DFT results

formula	symmetry	case	theory	remark	result
Zr2PdZn	I4/mmm	-	r²SCAN	-	absorption of a small sphere in water (400 to 700 nm) 23 μm²/μm³; absorption of a small sphere in water (700 to 1350 nm) 4.3 μm²/μm³
Si3CGe2	I-4m2	-	PET-OMAD-S (machine-learned potential)	-	volume 16.9 Å³/atom
HfNiIrPt	Pmmm	-	r²SCAN	-	absorption of a small sphere in water (400 to 700 nm) 7.3 μm²/μm³; absorption of a small sphere in water (700 to 1350 nm) 3.5 μm²/μm³
W3MnB4	Pmm2	-	r²SCAN	-	unscreened plasma energy of free electrons 4.94 eV; least unscreened plasma energy over polarisations 4.43 eV; plasmonic quality −ε1/ε2 at 633 nm 0.03; sunlight absorbed by an opaque piece 39 %; daylight through a 10 nm film 20 %; width of hyperbolic range 0.00 eV
SrMgHf2O6	P42/nmc	-	HSE06	-	computed least direct gap 6.04 eV
C11H8Cl2N2OS	P-1	-	r²SCAN+rVV10	-	field gradient Vzz (O) -14.5 ×10²¹ V/m²; field gradient's asymmetry (O) 0.16; quadrupole coupling size (O) 8.96 MHz; highest NQR line (O) 2.67 MHz; field gradient Vzz (S) 16.7 ×10²¹ V/m²; field gradient's asymmetry (S) 0.47
CsCaDyCl6	P312	-	r²SCAN+rVV10	-	nearest neighbours (Dy–Cl) 2.64 Å; nearest neighbours (Ca–Cl) 2.72 Å; nearest neighbours (Cs–Cl) 3.43 Å
AgVTeO5	P21/c	-	r²SCAN	-	energy of formation -1.56 eV/atom
KBrCl2	P63/mmc	-	r²SCAN+D3(BJ)	-	static permittivity 5.8
CdGaAsS	R3m	-	HSE06 with spin–orbit coupling	-	undoped Seebeck coefficient (a, 900 K) -425 μV/K; undoped Seebeck coefficient (c, 900 K) -726 μV/K
CaLaCu	Cmcm	-	r²SCAN	-	unscreened plasma energy of free electrons 3.03 eV; least unscreened plasma energy over polarisations 2.72 eV; lowest plasmon 10.31 eV; plasmonic quality −ε1/ε2 at 633 nm 0.82; sunlight absorbed by an opaque piece 37 %; daylight through a 10 nm film 47 %
NaZnVF6	P-31c	-	r²SCAN+U	-	other spins edge below the valence band top 2.54 eV; other spins edge above the conduction band bottom 1.19 eV
amorphous Hf51Zr23Nb18Si8 oxide	-	-	r²SCAN	a learned potential made the glass	static dielectric constant 19.014
BaCaZnTe3	Cmcm	under +6.75% shear between [001] and [100]	vdW-DF-cx	-	computed band gap 1.25 eV
Ca2Y2AgAuTe6	Amm2	-2% biaxial strain in the (001) plane	HSE06	-	computed smallest direct gap 1.306 eV
ZrFeZn	Imma	-	r²SCAN	-	volume 15.8 Å³/atom